Within r2SCAN+rVV10, CsPaCl5 (space group C2/c) is found to have an absolute local spin moment on Pa including SOC of 0.84 μB. Within r2SCAN+rVV10, K2PuO2Cl4 (space group C2/m) is found to have an absolute local spin moment on Pu including SOC of 1.49 μB and a net spin magnetic moment including spin–orbit interaction of 1.87 μB per formula unit. Within r2SCAN, Pt6RhNi2 (space group C2/m, monoclinic) is found to have an absolute local spin moment on Ni including SOC of 1.20 μB, an absolute local spin moment on Rh including SOC of 0.60 μB and an absolute local spin moment on Pt including SOC of 0.18 μB. Co3Ta (space group I4/mmm, tetragonal) was studied in r2SCAN, where its absolute local spin moment on Ta including SOC equals 0.24 μB and its net spin magnetic moment including spin–orbit interaction equals 2.61 μB per formula unit. Within r2SCAN+rVV10, URb2Cs3S6 (space group C2/m, monoclinic) is found to have an absolute local spin moment on U including SOC of 0.17 μB and a net spin magnetic moment including spin–orbit interaction of 1.00 μB per formula unit. Within r2SCAN, FeMnZrHf (space group F-43m, cubic) is found to have an absolute local spin moment on Hf including SOC of 0.50 μB, an absolute local spin moment on Zr including SOC of 0.55 μB, an absolute local spin moment on Mn including SOC of 3.44 μB, an absolute local spin moment on Fe including SOC of 2.30 μB and a net spin magnetic moment including spin–orbit interaction of 3.74 μB per formula unit. SnNiCu2Se4 (space group P1, triclinic) was studied in r2SCAN, where its absolute local spin moment on Ni including SOC equals 1.21 μB. Within r2SCAN+rVV10, AgICl5 (space group P-1, triclinic) is found to have an absolute local spin moment on Ag including SOC of 0.21 μB.